## InAl3AsSb3 (Amm2)
PBEsol+SOC results
lowest optical phonon at the zone centre (negative if imaginary): 42.74 cm⁻¹

## Mg3La3AlGa2Si3 (C2)
DFT (PBEsol) results
lowest optical phonon at the zone centre (negative if imaginary): 73.75 cm⁻¹